Calculated properties

Formula & Symmetry & System & Theory & Remark & Result & observed \\
\hline
Ta(110) on Zr-ended SrZrO3(010) (orthorhombic perovskite structure) & - & - & r2SCAN+rVV10 & - & vertical distance across the interface 2.22 Å & - \\
Mg2SiSe4 & I-42m & - & r2SCAN+rVV10 & - & 3p orbital population per Si atom (occupied states) 2.3; 4p orbital population per Se atom (occupied states) 4.9; mean energy of the filled selenium 4p states measured from the valence band edge -1.81 eV & - \\
triclinic MnP₂O₇ & P-1, no. 2 & - & r2SCAN+U & - & enthalpy of formation -2.25 eV/atom & - \\
tetragonal CsHBr₂ & I4/mcm, no. 140 & - & r2SCAN+rVV10 & - & hull distance 5 meV/atom; atomisation energy per atom 2.71 eV/atom; ρ 3.66 g/cm^3 & - \\
tetragonal Ni₁₄MoTi & P4/mmm, no. 123 & - & r2SCAN + SOC & - & spin magnetization μ₀M 0.33 T & - \\
cubic Mo₇Zr & Im-3m, no. 229 & - & r²SCAN & - & 300 K resistivity of 8-nm-wide square nanowires from r2SCAN, corrected for spin-orbit interaction where applicable 17.7 μΩ·cm; r2SCAN Drude scattering time τ of electrons at room temperature, including any SOC correction 15.3 fs; electrical resistivity due to phonon scattering at 77 K in the Ziman approximation, using r2SCAN with any correction for spin-orbit interaction 0.69 μΩ·cm; ω_p (r2SCAN + SOC correction, if any) 7.18 eV; (1/ρ)(dρ/dT) of the phonon-limited resistivity at room temperature in r2SCAN with any SOC correction 0.380 % per K; r2SCAN electrical resistivity anisotropy ratio (max/min, including any SOC correction) 1.00 & - \\
silicon (Si) & - & lithium-platinum pair (Liᵢ–Pt_Si) & HSE06 & another spin is within 0.1 eV & net magnetic moment of the defect with charge +1 0 Bohr magnetons; net magnetic moment of the defect with charge 0 1 Bohr magnetons; net magnetic moment of the defect with charge -1 2 Bohr magnetons & - \\
Ca3Si9B36C & R3m & - & r²SCAN & - & optical dielectric constant 8.78; ε_ion 1.95; refractive index 2.96; linear birefringence 0.070; reflectivity below the band gap 0.245; clamped-ion polarisability 84.8 Å³ per formula unit & - \\
B-tantalum(V) oxide & - & (100)-plane biaxial strain: -2% & G0W0+BSE & - & lowest direct exciton binding energy 0.478 eV; energy of the first bright exciton 4.733 eV; index of refraction at 589 nm (excitons included) 2.380 & unstrained Ta2O5 (phase not stated): refractive index = 2.28 (at 400 nm) \\
SrCuAs & P63/mmc & electrons & r2SCAN + SOC & The undoped crystal's own electrons and holes change the coefficient by 10 μV/K or more up to 10¹⁹ per cm³ at 300 K, up to 10²⁰ at 600 K and up to 10²⁰ at 900 K, and the second set's often at heavier doping and lower temperature too. Those values, of which some even have their sign reversed, hang on the gap, and on giving electrons and holes the same relaxation time. r2SCAN usually makes a gap too narrow. HSE06 gives these bands a gap of 0.49 eV & absolute Seebeck coefficient S(T = 300 K) at doping level N = 1e+18 cm⁻³ 34 μV K⁻¹; absolute Seebeck coefficient S(T = 300 K) at doping level N = 1e+19 cm⁻³ -184 μV K⁻¹; absolute Seebeck coefficient S(T = 300 K) at doping level N = 1e+20 cm⁻³ -190 μV K⁻¹; absolute Seebeck coefficient S(T = 300 K) at doping level N = 1e+21 cm⁻³ -55 μV K⁻¹ & - \\
tetragonal B₂AsN & P-4m2, no. 115 & (001)-plane biaxial strain: +0.5% & rev-vdW-DF2 & - & lowest zone-center optical phonon frequency (negative if imaginary) 313.2 1/cm & - \\
tetragonal CuWTi₂ & P4/mmm, no. 123 & - & LDA & - & lowest zone-center optical phonon frequency (negative if imaginary) 145.9 1/cm & - \\
orthorhombic strontium orthogermanate (Sr₂GeO₄) & Fddd, no. 70 & arsenic dopant on a germanium site, optimal growth conditions for forming the defect & r2SCAN with HSE06 band edges & - & defect formation energy at the valence band maximum (q = +1) -3.06 eV; defect formation energy at the valence band maximum (q = 0) 1.33 eV; defect formation energy at the valence band maximum (q = -1) 5.29 eV & - \\
4H-silicon carbide & P6₃mc, no. 186 & vacancy-magnesium pair (v_Si–Mg_Si) & HSE06 & Mg_Si–v_Si(-3) can rearrange into a lower defect; Mg_Si–v_Si can rearrange into a lower defect & net magnetic moment of the defect with charge -3 3 Bohr magnetons & - \\
LiPt & P-6m2 & - & r²SCAN & - & ε′(633 nm) -8.1; ε″(633 nm) 7.2 & - \\
F-43m ZnS(110) on Pnma GdGaO3(001), fit 2 & - & - & r2SCAN+rVV10 & - & work of separation 1.37 J/m^2; shortest film–substrate distance 1.98 Å; interface dipole Δ 0.962 eV & - \\